| Crystal | Symmetry | Functional | Magnetocrystalline anisotropy constant [MJ/m³] | Magnetic anisotropy energy (MAE) [meV per magnetic atom] | Anisotropy field Ba [T] | κ (magnetic hardness) | Theoretical limit of the magnetic energy product (BH)_max [kJ/m³] | μ₀M_spin [T] |
|---|---|---|---|---|---|---|---|---|
| FeCoPd2 | Cm | r2SCAN + SOC | 1.62 | 0.27 | 3.2 | 1.12 | 321 | 1.27 |
| Mn2LaC2 | I4/mmm | r2SCAN + SOC | 2.14 | 0.43 | 9.3 | 2.84 | 67 | 0.58 |